Simulation summary

[DFT (PBEsol)] K2PbTiTe4 (space group P2/m): volume of the unit cell (8 atoms) = 263.6 Å³
[DFT (r2SCAN)] HfTiMn4Rh6 (space group No. 12): volume of the unit cell = 351.6 Å³, number of formula units Z = 2